First-principles data

[r²SCAN] Ba4SrLa3Zn3TaO15 (P63mc): ΔE_f = -2.95 eV atom⁻¹
[r²SCAN] intermetallic FePt₅ (Cmmm, no. 65): ΔE_f = -0.22 eV atom⁻¹
[HSE06] intermetallic Ta₂MnFeRu₄ (I4/mmm, no. 139): ΔE_f = -0.48 eV atom⁻¹
[PBE] cubic Tl₂O₃: ΔE_f = -0.64 eV atom⁻¹ [measured: formation enthalpy -98 kcal/mol, or -0.85 eV/atom (298 K)]
[HSE06] lanthanum lutetium nitride (LaLu₅N₆) (C2/m, no. 12) (remark: doubtful: it includes the strain energy of another functional's geometry): ΔE_f = -1.74 eV atom⁻¹
[r2SCAN+rVV10] intermetallic SrRhPdBi₂ (P2₁/m, no. 11): ΔE_f = -0.56 eV atom⁻¹
[PBEsol] Ni5Pb (R32): ΔE_f = 0.17 eV atom⁻¹
[RPA@r2SCAN] Bi₂TlO₄F (C2/m, no. 12): ΔE_f = -1.34 eV atom⁻¹
[r²SCAN] ordered Mg₀.₅Hg₀.₅S (R3̄m, no. 166): ΔE_f = -0.89 eV atom⁻¹
[r²SCAN] intermetallic Pd₂Pt₉Au (P4/mmm, no. 123): ΔE_f = 0.00 eV atom⁻¹
[r2SCAN+U] CeY₃(BO₃)₄ (R32, no. 155): ΔE_f = -3.40 eV atom⁻¹
[r²SCAN] rhodium zinc silicide (Rh₂Zn₂Si) (P4/mbm, no. 127): ΔE_f = -0.51 eV atom⁻¹